Compound & Space group & Theory & Remark & Net moment [μB/formula unit] \\
\hline
orthorhombic MnGa$_{2}$BiO$_{8}$ & Cmmm, orthorhombic & DFT (r2SCAN) & another spin order may be lower & 2.00 \\
Zn7CoTa16N32 & P1 & DFT (r2SCAN) & - & 0.00 \\
normal spinel Mg$_{2}$SnO$_{4}$ & Fd$\bar{3}$m, cubic & hybrid DFT (HSE06) & - & 0.00 \\
tetragonal Rb$_{3}$PdC$_{2}$F & P4/mmm, tetragonal & r²SCAN+rVV10 & - & 0.00 \\
orthorhombic Co$_{2}$Ag$_{3}$Cu$_{3}$ & Amm2, orthorhombic & hybrid DFT (HSE06) & another spin order may be lower & 4.27 \\
Gd2Fe3Si6 & Cmmm & PBE+U & another spin order may be lower & 12.0 \\
tetragonal CsYCr$_{2}$O$_{6}$ & P4/mmm, tetragonal & DFT (r2SCAN) & another spin order may be lower & 4.0 \\
monoclinic Ba$_{2}$Zn(PO$_{4}$)$_{2}$ & P2$_{1}$/c, monoclinic & DFT (r2SCAN) & - & 0.00 \\
rhombohedral SnGeTe$_{2}$ & R3m, rhombohedral & r²SCAN+rVV10 & - & 0.00 \\
tetragonal RaGaAlSe$_{4}$ & P4/nbm, tetragonal & r²SCAN+rVV10 & - & 0.00 \\
cubic RhCu & Pm$\bar{3}$m, cubic & optB88-vdW & another spin order may be lower & 0.94 \\
rhombohedral LiWO$_{3}$ & R3c, rhombohedral & DFT (r2SCAN) & - & 0.00 \\
LuMn6Sn6 & P6/mmm & DFT (r2SCAN) & - & 0.00 \\
orthorhombic NaMnFeAs$_{2}$ & Cmme, orthorhombic & DFT-PBE & another spin order may be lower & 3.26 \\
MgCoBO4 & Imma & r²SCAN+U & - & 0.00 \\
elpasolite Rb$_{2}$KCrF$_{6}$ & - & WC & - & 3.0 \\